DFT results

## GaTaN2 (P63/mmc)
r2SCAN results
unit cell volume (Z = 2): 79.76 Å³

## BeCu2GeTe4 (I-4)
r2SCAN results
volume of the conventional unit cell: 409.8 Å³
number of formula units Z: 2

## Mg3HgS2Te2 (P3m1)
SevenNet-l3i5 (machine-learned potential) results
conventional cell volume: 234.2 Å³
number of formula units Z: 1
volume per atom: 29.28 Å³

## rock-salt RbI (Fm-3m)
optB86b-vdW results
cell volume V (Z = 4): 389.8 Å³

## Nb2Zr2CN (P2/m)
PBEsol results
cell volume (Z = 1): 88.83 Å³

## ZnAuY4 (P4/mmm)
LDA results
volume of the conventional unit cell (6 atoms): 146.7 Å³

## In3Ag5Se4 (Cm)
MACE-MPA-0 (machine-learned potential) results
cell volume V (Z = 2): 616.6 Å³

## CaMnO2 (P4/mmm)
PBEsol results
remark: not the ground state
unit cell volume (Z = 1): 46.42 Å³

## MgSr2Si2 (P4/mbm)
r2SCAN results
unit cell volume: 270.4 Å³
number of formula units Z: 2
volume per atom: 27.04 Å³

## HfSnO4 (I41/a)
r²SCANh results
unit cell volume (24 atoms): 269.5 Å³

## ScGe3O6H3 (R3m)
r2SCAN results
unit-cell volume (hexagonal axes): 549.4 Å³
number of atoms in the cell: 39
volume per atom: 14.09 Å³

## CuPb4Cs3F12 (I-42m)
HSE06 results
unit-cell volume: 944.0 Å³
number of formula units Z: 2
volume per atom: 23.60 Å³